First-principles data

CoNi7 (I4/mmm) by PBEsol+DMFT => electronic specific-heat coefficient γ 184.64 mJ/(mol K²)
Nb12WO33 (C2) by DFT (r2SCAN) => 50 K vibrational entropy 60 J/(mol K), 100 K vibrational entropy 225 J/(mol K), 200 K vibrational entropy 593 J/(mol K), 298 K vibrational entropy 906 J/(mol K), 600 K vibrational entropy 1587 J/(mol K), 1000 K vibrational entropy 2139 J/(mol K)